Computed values

orthorhombic Ru2Ni2SrBaGe4 [C222] by MACE-MPA-0 (machine-learned potential) -> energy of formation -0.5 eV/atom
monoclinic Ga3SbSe2Te4 [Pm] by LDA -> median energy of the optical transitions 2.362 eV, hole mass (harmonic mean over directions) 0.403 m_e
La6YIn [P4/mmm] by r2SCAN (remark: metallic, and in good metals electrons carry most of the heat) -> bulk over shear modulus 1.56, longitudinal sound speed 2.98 km/s, transverse sound speed 1.75 km/s, mean sound speed 1.94 km/s, Debye temperature 176 K, minimum lattice thermal conductivity 0.34 W/(m K)
Tl2SeO4 [Pnma] by optB86b-vdW -> energy of formation -0.9 eV/atom; vs measured: formation enthalpy = -151 kcal/mol (298 K)
rhombohedral ZnK2GeBr6 [R3] by HSE06 -> calculated least direct gap 3.59 eV, calculated band gap with spin-orbit coupling 3.51 eV
orthorhombic Co6WTa [Pmm2], (001)-plane biaxial strain: -2% by PET-OMat-S (machine-learned potential) -> energy relative to the unstrained cell 13.12 meV/atom, mean in-plane stress, positive in tension -9.010 GPa
trigonal LiKSbBr6 [P312] by r2SCAN+rVV10 shifted to the HSE06 gap -> refractive index at long wavelengths 2.19, electronic permittivity 4.80, refractive index at 589 nm 2.07, birefringence at long wavelengths 0.095, birefringence at 589 nm 0.062, onset of direct absorption at 1 per μm 0.81 eV
orthorhombic ordered Zr1.5Ti0.5Pd [Cmmm] by r2SCAN -> field gradient Vzz (Ti) -3.03 ×10²¹ V/m², field gradient's asymmetry (Ti) 0.82, quadrupole coupling size (Ti) 18.1 MHz, highest NQR line (Ti) 3.60 MHz, field gradient Vzz (Pd) 6.13 ×10²¹ V/m², field gradient's asymmetry (Pd) 0.44
orthorhombic copper antimony diselenide (CuSbSe2) [Pnma], constrained to the CuSbS2 lattice by AM05 -> calculated smallest direct gap 0.926 eV
Ba2MgSi2O7 [C2/c], Mg on Ba's site by r2SCAN with HSE06 band edges -> zero phonon line (electron capture at charge +1) 4.90 eV, relaxation energy (electron capture at charge +1) 1.28 eV, mean phonon energy (electron capture at charge +1) 70 meV, lower bound on the Huang Rhys factor (electron capture at charge +1) 18.5, classical barrier to nonradiative capture (electron capture at charge +1) 2.55 eV, emission peak if radiative (electron capture at charge +1) 3.62 eV
tetragonal Sc4Ge2O [I4/mmm] by r2SCAN -> electrons per atom (filled shells, O 2p) 4.9, band centre from the Fermi level (filled shells, O 2p) -6.98 eV
cubic ordered Sc0.75In0.25N [Pm-3m] by PET-OMat-S (machine-learned potential) -> volume 12 Å³/atom
cubic AuEuCaAs [F-43m] by r2SCAN -> calculated band gap with spin-orbit coupling 0.00 eV
cubic IrMn4Ta [F-43m] by r2SCAN -> mean spins with what they induce (Mn) 2.85 μB
tetragonal InHg2AgSe4 [I-42m] by r2SCAN+rVV10 -> states at the Fermi level 0.003 per eV per atom
Hf2GaSb3 [P-4m2], at 3 GPa by HISS -> lowest optical phonon at the zone centre (negative if imaginary) 83.89 cm⁻¹
orthorhombic In2S2Se [Immm] by HSE06 -> calculated band gap 1.1 eV
InGaZnO4 [P2/m], Li on Zn's site next to Sn on In's site, an ordered alloy by PBE0 -> binding energy (positive if they attract) (Li_Zn(+1) + Sn_In(+1) → Li_Zn–Sn_In(+2)) -0.14 eV, binding energy (positive if they attract) (Li_Zn(0) + Sn_In(+1) → Li_Zn–Sn_In(+1)) -0.06 eV, binding energy (positive if they attract) (Li_Zn(-1) + Sn_In(+1) → Li_Zn–Sn_In(0)) 0.35 eV
rhombohedral Co15Cr2Sc2 [R-3m] by r2SCAN -> mean Bader basin volume (Sc) 10.8 Å³, mean Bader basin volume (Cr) 11.0 Å³, mean Bader basin volume (Co) 12.7 Å³
Ra2B5O9I [Pnn2], Si on B's site, site 4c at 0.18 0.3 0.5 by HSE06 (remark: further charges may be stable) -> transition level above valence band (+1/0) 4.74 eV, transition level below conduction band (+1/0) 0.61 eV, transition level above valence band (0/-1) 4.90 eV, transition level below conduction band (0/-1) 0.44 eV
orthorhombic Mg2BaS3 [Immm] by PBEsol -> transverse speed of sound in a polycrystal 3.062 km/s, elastic Debye temperature 359.1 K
monoclinic Bi4SnIn3 [C2/m] by r2SCAN+rVV10 -> permittivity at 633 nm (ε1) -21, permittivity at 633 nm (ε2) 26
rhombohedral TlPt2Fe6LaSb24 [R-3], temperature: 300 by r2SCAN -> lattice thermal conductivity along c at 300 K by the Boltzmann equation in r2SCAN 2.11 W/(m K)
orthorhombic ordered CdTe0.25Se0.75 [Pmm2], native Se interstitial by HSE06 (remark: further charges may be stable) -> transition level above valence band (+2/0) 0.37 eV, transition level below conduction band (+2/0) 0.92 eV